Compound & Space group & Functional & Remark & Result \\
\hline
tetragonal Fe2B & I4/mcm & PBE & - & magnetic moment per formula unit 3.48 μB \\
Co$_4$NiGe & P$\bar{6}$m2 & r2SCAN & another spin order may be lower & total spin moment per formula unit 6.97 μB \\
Bi$_{16}$Ge$_3$Si$_9$O$_{47}$(O$_2$) & P1 & HSE06 & - & total magnetic moment per formula unit 0.00 μB \\
CrClBr2 & C2/m & rev-vdW-DF2 & - & net magnetic moment 3.0 μB/formula unit \\